First-principles data

formula; space group; theory; electron effective mass along the b axis [m_0]; c-axis electron effective mass [m_0]; m_e* along a [m_0]
ZrO2; Pnma; r2SCAN; 0.91; 0.94; 12